compound  symmetry  case  theory  result
InY2Ag  P4/mmm  -  DFT-LDA  lowest ω_opt(Γ) (< 0 if imaginary) 92.48 cm-1
ordered Cd0.5Hg0.5Se0.25Te0.75  R3m  -  DFT (PBEsol)  lowest ω_opt(Γ) (< 0 if imaginary) 18.98 cm-1; Tr(κL)/3 at 300 K 1.584 W/mK; lattice contribution to the thermal conductivity normal to the c axis at 300 K 1.827 W/mK; mean κ_lat of the monoisotopic crystal at T = 300 K 1.593 W/mK
ordered Sc0.5Al0.5N  I4_1/amd  -  r2SCAN meta-GGA  lowest ω_opt(Γ) (< 0 if imaginary) 82.96 cm-1
Ba2SnPbO6  C2/m  uniaxial strain ∥ [100]: +2%  DFT (PBEsol)  lowest ω_opt(Γ) (< 0 if imaginary) 33.58 cm-1
rutile GeO2  -  shear strain of +2.25% between the [001] and [110] directions  HSE06 hybrid DFT  lowest ω_opt(Γ) (< 0 if imaginary) 173.1 cm-1
Ni3AgCu2Sn2  R3m  -  MACE-MPA-0 (machine-learned potential)  lowest ω_opt(Γ) (< 0 if imaginary) 55.79 cm-1
MoFe3Si2  P4/mmm  uniaxial strain ∥ [001]: +1.6%  MACE-MPA-0 (machine-learned potential)  lowest ω_opt(Γ) (< 0 if imaginary) 94.53 cm-1
ordered Ba0.5Ca0.5Te  R3m  cell parameters taken from BaSrTe2  r2SCAN meta-GGA  lowest ω_opt(Γ) (< 0 if imaginary) 64.28 cm-1; direction-averaged optical dielectric constant 5.460; n_avg (long-wavelength limit, mean over directions) 2.337; birefringence (ne − no) 0.112